Simulation summary

| Compound | Space group | Theory | Result |
|---|---|---|---|
| GaInPSb | Ima2, orthorhombic | PBE | unit cell volume 900.1 Å³; number of formula units Z 8; volume per atom 28.13 Å³ |
| ZnMgGeO$_{4}$ | P4$_{1}$22, tetragonal | r²SCAN | unit cell volume 286.7 Å³; number of atoms in the cell 28 |
| AlAuTi | F-43m, cubic | rev-vdW-DF2 | unit cell volume 224.2 Å³; number of formula units Z 4 |
| WMoO6 | P4mm | PBE | unit cell volume 115.5 Å³; number of formula units Z 1 |
| Pb$_{4}$Ca$_{2}$SrS$_{7}$ | P1, triclinic | r2SCAN+rVV10 | unit cell volume 357.6 Å³; number of formula units Z 1 |
| LuErH$_{2}$O$_{2}$ | P-4m2, tetragonal | r²SCAN | unit cell volume 69.12 Å³; number of formula units Z 1 |
| Rb3PO4 | Pnma | r²SCAN | unit cell volume (32 atoms) 609.9 Å³ |
| In$_{8}$AuAg$_{3}$ | Pm-3m, cubic | PET-OMAD-S (machine-learned potential) | unit cell volume (12 atoms) 280.9 Å³; volume per atom 23.40 Å³ |
| NaCl-type zirconium monoboride | - | r2SCAN+rVV10 | unit cell volume 118.0 Å³; number of atoms in the cell 8 |
| Ba$_{2}$B$_{3}$S$_{6}$Br | P-1, triclinic | HSE06 | unit cell volume 636.0 Å³; number of atoms in the cell 24 |
| Ag$_{2}$K$_{4}$SbAs | Amm2, orthorhombic | SevenNet-l3i5 (machine-learned potential) | unit cell volume 530.9 Å³; number of formula units Z 2 |
| Ir$_{8}$Ta | I4/mmm, tetragonal | SevenNet-l3i5 (machine-learned potential) | unit cell volume 266.1 Å³; number of atoms in the cell 18 |
| AlPt$_{2}$Sc | P6$_{3}$/mmc, hexagonal | PBEsol | unit cell volume 133.7 Å³; number of formula units Z 2; volume per atom 16.71 Å³ |
| CrVCaB$_{6}$ | Imm2, orthorhombic | PBEsol | unit cell volume (Z = 2) 166.7 Å³ |
| Ba24Hf5WO36 | P-3 | r²SCAN | unit cell volume (Z = 1) 1202 Å³ |
| Zn2GeSiN4 | I-42m | r²SCAN | unit cell volume (16 atoms) 171.3 Å³ |